GAM run on In₄Al₄NAs₇ (R3m) finished: conventional cell volume (hexagonal axes) = 1221 Å³, number of atoms in the cell = 48
r²SCAN+rVV10 run on La2NiSb (Pnma) finished: conventional cell volume = 441.1 Å³, number of atoms in the cell = 16, volume per atom = 27.57 Å³
r²SCAN+rVV10 run on LiHoGe₂Te₄ (Pbam) finished: conventional cell volume = 448.0 Å³, number of formula units Z = 2
BLYP run on ErPt₃ (Pm3̄m) finished: conventional cell volume (4 atoms) = 73.12 Å³, volume per atom = 18.28 Å³
MACE-MPA-0 (machine-learned potential) run on Pd₂NiSi₄ (C2/m) finished: conventional cell volume (14 atoms) = 209.2 Å³
r2SCAN meta-GGA run on Nb₃V₂N₆ (P6₃/mcm) finished: conventional cell volume = 226.2 Å³, number of formula units Z = 2
DFT-LDA run on PdAu (R-3m) finished: conventional cell volume (hexagonal axes, Z = 3) = 92.38 Å³
DFT (PBEsol) run on Ti₂N (R3̄m) finished: conventional cell volume (hexagonal axes) = 109.7 Å³, number of atoms in the cell = 9
DFT-LDA run on Ti₂Au (I4/mmm) finished: conventional cell volume (6 atoms) = 96.83 Å³
DFT (PBEsol) run on AlFeCoNi (I4/mmm) finished: conventional cell volume = 179.9 Å³, number of atoms in the cell = 16
r2SCAN meta-GGA run on LiPb₂PdO₆ (P2₁/c) finished: conventional cell volume (20 atoms) = 237.2 Å³, volume per atom = 11.86 Å³
r²SCAN+D3(BJ) run on Nb₂SeS₃ (Cm) finished: conventional cell volume = 486.0 Å³, number of formula units Z = 4
r2SCAN meta-GGA run on Ru₂Si₃ (P3̄m1) finished: conventional cell volume (Z = 1) = 69.80 Å³, volume per atom = 13.96 Å³
MS1 run on RuGa₂ (Fddd) finished: conventional cell volume (24 atoms) = 332.6 Å³
PET-OMat-S (machine-learned potential) run on ordered Si₀.₇₅Ge₀.₂₅O₂ (C2) finished: conventional cell volume (24 atoms) = 367.7 Å³
SevenNet-l3i5 (machine-learned potential) run on CeRu2P2 (I4/mmm) finished: conventional cell volume = 161.5 Å³, number of formula units Z = 2